Simulation summary

Formula & Symmetry & Method & Remark & Result \\
\hline
orthorhombic antimony selenide & Pnma & HSE06+SOC & - & S$_b$ (undoped, 900 K) -556 uV/K; S$_c$ (undoped, 900 K) 44 uV/K \\
tetragonal In$_2$TeSe$_2$ & I4$_1$md & r²SCAN+SOC & - & intrinsic Seebeck coefficient at 900 K -834 uV/K \\
orthorhombic CsLuCdTe$_3$ (cesium lutetium cadmium telluride) & Cmcm & r²SCAN+SOC & - & undoped a-axis Seebeck coefficient at 900 K -298 uV/K; S$_b$ (undoped, 900 K) 700 uV/K; S$_c$ (undoped, 900 K) 410 uV/K \\
orthorhombic PdSnS (palladium tin sulfide) & Pca2$_1$ & r²SCAN+SOC & The undoped crystal's own electrons and holes change the coefficient by 10 μV/K or more up to 10¹⁹ per cm³ at 300 K, up to 10²⁰ at 600 K and up to 10²⁰ at 900 K, and the second set's often at heavier doping and lower temperature too. Those values, of which some even have their sign reversed, hang on the gap, and on giving electrons and holes the same relaxation time. r2SCAN usually makes a gap too narrow. HSE06 gives these bands a gap of 0.33 eV & intrinsic Seebeck coefficient at room temperature -156 uV/K; intrinsic Seebeck coefficient at 600 K -82 uV/K; intrinsic Seebeck coefficient at 900 K -64 uV/K \\
2H delafossite silver cobalt oxide & - & r²SCAN+U+SOC & - & undoped a-axis Seebeck coefficient at 900 K -562 uV/K; S$_c$ (undoped, 900 K) -772 uV/K \\
hexagonal YZnGe (yttrium zinc germanide) & P6$_3$/mmc & r²SCAN+SOC & The undoped crystal's own electrons and holes change the coefficient by 10 μV/K or more up to 10²¹ per cm³ at 300 K, up to 10²¹ at 600 K and up to 10²¹ at 900 K, and the second set's often at heavier doping and lower temperature too. Those values, of which some even have their sign reversed, hang on the overlap, and on giving electrons and holes the same relaxation time. r2SCAN can close a real gap. HSE06 gives these bands no gap & undoped a-axis Seebeck coefficient at room temperature -10 uV/K; undoped a-axis Seebeck coefficient at 600 K -18 uV/K; undoped a-axis Seebeck coefficient at 900 K -24 uV/K \\
AgCuZnSiTe4 & I-4 & HSE06+SOC & - & intrinsic Seebeck coefficient at 600 K -284 uV/K; intrinsic Seebeck coefficient at 900 K -185 uV/K \\
orthorhombic HgZnTe$_2$ (mercury zinc telluride) & Pmn2$_1$ & r²SCAN+SOC & The undoped crystal's own electrons and holes change the coefficient by 10 μV/K or more up to 10¹⁸ per cm³ at 600 K and up to 10¹⁹ at 900 K, and the second set's often at heavier doping and lower temperature too. Those values, of which some even have their sign reversed, hang on the gap, and on giving electrons and holes the same relaxation time. r2SCAN usually makes a gap too narrow. HSE06 gives these bands a gap of 0.69 eV & S$_c$ (undoped, 600 K) -216 uV/K; S$_c$ (undoped, 900 K) -146 uV/K \\
hexagonal intermetallic BaTl$_2$ & P6$_3$/mmc & r²SCAN+SOC & The undoped crystal's own electrons and holes change the coefficient by 10 μV/K or more up to 10²⁰ per cm³ at 300 K, up to 10²⁰ at 600 K and up to 10²¹ at 900 K, and the second set's often at heavier doping and lower temperature too. Those values, of which some even have their sign reversed, hang on the overlap, and on giving electrons and holes the same relaxation time. r2SCAN can close a real gap. HSE06 gives these bands no gap & intrinsic Seebeck coefficient at room temperature -7 uV/K; intrinsic Seebeck coefficient at 600 K -27 uV/K; intrinsic Seebeck coefficient at 900 K -37 uV/K \\
orthorhombic Y$_2$GeTaN$_5$ & Cmc2$_1$ & HSE06+SOC & - & undoped a-axis Seebeck coefficient at 600 K -664 uV/K; undoped a-axis Seebeck coefficient at 900 K -500 uV/K \\
CaCd2P2 & P-3m1 & r²SCAN+SOC & - & undoped a-axis Seebeck coefficient at 900 K -417 uV/K; S$_c$ (undoped, 900 K) 373 uV/K \\
tetragonal MgHgSn$_2$As$_4$ (magnesium mercury tin arsenide) & I$\bar{4}$ & r²SCAN+SOC & The undoped crystal's own electrons and holes change the coefficient by 10 μV/K or more up to 10¹⁸ per cm³ at 300 K, up to 10¹⁹ at 600 K and up to 10²⁰ at 900 K, and the second set's often at heavier doping and lower temperature too. Those values, of which some even have their sign reversed, hang on the gap, and on giving electrons and holes the same relaxation time. r2SCAN usually makes a gap too narrow. HSE06 gives these bands a gap of 0.41 eV & intrinsic Seebeck coefficient at room temperature -148 uV/K; intrinsic Seebeck coefficient at 600 K -97 uV/K; intrinsic Seebeck coefficient at 900 K -77 uV/K \\
orthorhombic BaLaAgTe$_2$Se & Cmcm & r²SCAN+SOC & - & undoped a-axis Seebeck coefficient at 600 K -99 uV/K; undoped a-axis Seebeck coefficient at 900 K -124 uV/K; S$_b$ (undoped, 600 K) 128 uV/K; S$_b$ (undoped, 900 K) 87 uV/K; S$_c$ (undoped, 600 K) -458 uV/K; S$_c$ (undoped, 900 K) -365 uV/K \\
tetragonal Cu$_2$GaAlTe$_4$ (copper gallium aluminum telluride) & I$\bar{4}$ & HSE06+SOC & - & undoped a-axis Seebeck coefficient at 900 K -138 uV/K; S$_c$ (undoped, 900 K) -9 uV/K \\
MoS2 & P63/mmc & r²SCAN+SOC & - & undoped a-axis Seebeck coefficient at 900 K -273 uV/K \\
orthorhombic AgCuS (silver copper sulfide) & Pnma & r²SCAN+SOC & The undoped crystal's own electrons and holes change the coefficient by 10 μV/K or more up to 10¹⁸ per cm³ at 600 K and up to 10¹⁹ at 900 K, and the second set's often at heavier doping and lower temperature too. Those values, of which some even have their sign reversed, hang on the gap, and on giving electrons and holes the same relaxation time. r2SCAN usually makes a gap too narrow & intrinsic Seebeck coefficient at room temperature 284 uV/K; intrinsic Seebeck coefficient at 600 K -34 uV/K; intrinsic Seebeck coefficient at 900 K -74 uV/K \\